Simulation summary

Q: What does DFT-r2SCAN give for SrHfSe3 (strontium hafnium selenide) (space group Amm2, orthorhombic) (cell parameters taken from BaHfSe3)?
A: The median photon energy hν for optical transitions is 3.559 eV.